DFT results

Mg2TeSe (P3m1) | r2SCAN+rVV10 | elastic tensor component C$_{11}$ 64.3 GPa | elastic tensor component C$_{12}$ 35.8 GPa | elastic tensor component C$_{13}$ 30.3 GPa | elastic tensor component C$_{33}$ 68.3 GPa | elastic tensor component C$_{44}$ 12.7 GPa | elastic tensor component C$_{14}$ -1.0 GPa
Tl$_4$Y$_3$PuSe$_8$ (R-3m, #166) | r2SCAN+rVV10 | formation energy per atom -1.55 eV atom⁻¹
cobalt digermanide (Cmce, #64), ε$_{biax}$ = +1.5% in the (001) plane, all other strains zero | PET-OMat-S (machine-learned potential) (remark: without LO-TO splitting) | highest Γ-point phonon frequency 258 cm-1
Zr0.952W0.048S2 (P-3m1), random alloy | r2SCAN+rVV10 | mean abs. μ$_{spin}$ in W spheres 0.95 μB
LaIrAl (P-62m) | GGA-PBEsol | electron-phonon resistivity at 300 K 86.1 uOhm cm
K$_2$BiPaO$_6$ (Fm-3m, #225) | r²SCAN | electron band mass 0.66 m_e
Sc4C2O (R-3m) | r²SCAN | formation energy per atom -1.45 eV atom⁻¹
WTi2Ge3 (Amm2) | PET-OMat-S (machine-learned potential) | polycrystalline shear modulus in the Voigt-Reuss-Hill approximation 55.03 GPa | Hill-averaged Young's modulus 144.8 GPa | Poisson's ratio ν$_H$ in the Hill approximation 0.315 | aggregate compressional wave velocity V$_P$ 4.856 km/s | polycrystalline shear wave velocity 2.522 km/s | θ$_D$^el 334.1 K
BaCaMgAsP (Cmc2$_1$, #36) | r2SCAN+rVV10 | u$_{rms}$(Mg) along a at 298 K 0.090 Å | rms displacement of Mg along the b axis at 298 K 0.095 Å | u$_{rms}$ of Mg along c at 298 K 0.113 Å | u$_{rms}$(As) along a at 298 K 0.086 Å | rms displacement of As along the b axis at 298 K 0.091 Å | u$_{rms}$ of As along c at 298 K 0.091 Å
delta′-niobium nitride | HSE06 | density of electronic states g(E) within roughly 0.2 eV on either side of the Fermi level 0.130 states/eV per atom
monoclinic Cu$_2$SiSe$_3$(010) deposited on cubic AlP(110) | r2SCAN+rVV10 | work of separation W$_{sep}$ 1.76 J m-2 | smallest cross-interface atomic separation 2.22 Å | dipole-induced potential shift at the interface 0.309 eV
Fm-3m Ac(111) on Pna21 BeSiN2(010) | r2SCAN+rVV10 | smallest cross-interface atomic separation 2.44 Å | dipole-induced potential shift at the interface -1.28 eV
Y$_4$Si$_3$H$_4$Br$_4$F$_{10}$ (P-1, #2) | HSE06 | calculated lowest direct bandgap 3.19 eV | calculated energy gap including spin-orbit interaction 3.17 eV
CsInSb$_2$As$_2$ (C222$_1$, #20), temperature: 300 | Boltzmann equation in PET-MAD, on a structure that the potential relaxed and DFT didn't | orientationally averaged κ$_{ph}$ at T = 300 K from the BTE with MLIP force constants 0.77 W/mK | largest eigenvalue of the κ$_l$ tensor at 300 K (MLIP + BTE) 1.28 W/mK | min. principal κ$_L$ (300 K, BTE, MLIP) 0.24 W/mK | ratio of maximum to minimum directional lattice thermal conductivity at 300 K from the Boltzmann transport equation with a machine learning interatomic potential 5.35 | MLIP-BTE average κ$_{lat}$ at 300 K with no isotope scattering 0.77 W/mK | average phonon linewidth-to-frequency ratio at 300 K from the Boltzmann transport equation with a machine-learned interatomic potential 2.36 %
YNi4P2 (R-3m) | r²SCAN | plasma frequency 4.52 eV | rms Fermi velocity ⟨v_F²⟩^(1/2) 4.14 ×10⁵ m/s | λ × ρ$_0$ 10.7 ×10⁻¹⁶ Ω m² | minimum plasma frequency 2.43 eV | plasma frequency along the direction where it is highest 5.26 eV | ρ$_{0λ}$ along the best axis 8.13 ×10⁻¹⁶ Ω m²
1T-zirconium disulfide, sulfur interstitial | DD-RSH-CAM | (2+/0) charge transition level above the VBM 0.58 eV | (2+/0) charge transition level below the CBM 1.27 eV | (0/2-) charge transition level above the VBM 1.84 eV | (0/2-) charge transition level below the CBM 0.00 eV